Calculated properties

Formula, Space group, System, Theory, Remark, Specific surface energy [J m-2]
delafossite CuO2Sc (11-20) surface, "R-3m, no. 166", 4.8 Å film, vdW-DF3-opt2, doubtful: it includes the strain energy of another functional's geometry, 1.34
AlNb5Sn2 (101) surface, "I4/mcm, no. 140", 4.6 Å film, HISS, doubtful: it includes the strain energy of another functional's geometry, 1.97
Ba2O6OsSm (111) surface, "Fm-3m, no. 225", "top layer half a plane of Sm, then Ba", DFT-r2SCAN, "The ionisation energy lies outside the usual range, so it may be wrong", 1.50
Hf6CuAs2, P-62m, "(10-10) surface, 19.0 Å film", DFT-PBEsol, -, 1.92
Ca2PbSe4Sr (201) surface, "P4/mmm, no. 123", -, DFT-r2SCAN, -, 0.53
IrPTi (001) surface, "Pnma, no. 62", "top layer Ti, then P", DFT-r2SCAN, -, 2.27
AuSbTe (010) surface, "C2/c, no. 15", "top layer AuSb, then Te", r2SCAN+rVV10, -, 0.41
Ca4Cr6LiO26Sr6 (0001) surface, "P-3, no. 147", -, DFT-r2SCAN, -, 0.56
Y3IrO6, R-3, "(10-11) surface, ending in half a plane of Ir over O and O", DFT-r2SCAN, -, 1.67
Be2Al4GeSiN8, P1, (110) surface, DFT-r2SCAN, may be polar, 2.32
Cu2BeSnTe4, I-42m, (110) surface, r2SCAN+rVV10, -, 0.53
CuF4K2 (110) surface, "Cmce, no. 64", "top layer F, then KF", DFT-r2SCAN, -, 0.41
HMnTi (210) surface, "Pmma, no. 51", -, DFT-r2SCAN, -, 2.01
NbO6Ti2 (2-1-11) surface, "P-31m, no. 162", -, DFT-r2SCAN, -, 0.96
NbNiSi (001) surface, "Pnma, no. 62", no spin, DFT-r2SCAN, -, 2.88
AlCa4Sn3 (101) surface, "I4/mcm, no. 140", 10.6 Å film, DFT (LDA), doubtful: it includes the strain energy of another functional's geometry, 0.86
Li3Au5S4, R-3m, (11-20) surface, DFT-r2SCAN, -, 0.39
RuY3 (001) surface, "Pnma, no. 62", "top layer Ru, then Y", DFT-r2SCAN, -, 1.27
BaIn4 (103) surface, "I4/mmm, no. 139", -, DFT-r2SCAN, -, 0.58
DyPd15Sn4 (001) surface, "P4/mmm, no. 123", -, DFT-r2SCAN, -, 1.50
Ba2O (100) surface, "P4/nmm, no. 129", 12.6 Å film, DFT-PBEsol, -, 0.29
K3O4V (111) surface, "P213, no. 198", -, DFT-r2SCAN, may be polar, 0.40
B2CNi2Tm (112) surface, "I4/mmm, no. 139", "top layer B, then TmNi2C", DFT-r2SCAN, -, 1.77
Ba3GaIr2LaO12 (0001) surface, "R3m, no. 160", -, DFT-r2SCAN, may be polar, 0.53
Cl4CsGa2LiS2 (11-20) surface, "P31, no. 144", -, DFT-r2SCAN, perhaps lowered by a distortion, 0.27
NiPtY (10-10) surface, "P-62m, no. 189", 11.7 Å film, DFT-HSE06, doubtful: it includes the strain energy of another functional's geometry, 1.63
C40 TiSi2, P6222, (21-31) surface, DFT-r2SCAN, -, 1.86
AsB3NP (010) surface, "Cm, no. 8", 8.9 Å film, r2SCAN+D4, -, -0.09
CsCl-type AlPd (111) surface, -, "top layer half a plane of Pd, then Al", DFT-r2SCAN, -, 1.56
Pd5Zr (010) surface, "Cmmm, no. 65", "top layer 2 Pd, then ZrPd", DFT-r2SCAN, -, 1.42
LaNbO4 (010) surface, "P2/c, no. 13", 11.3 Å film, DFT-HSE06, -, 1.01
Al6Ca2Zn3 (10-10) surface, "P-62m, no. 189", -, DFT-r2SCAN, -, 1.10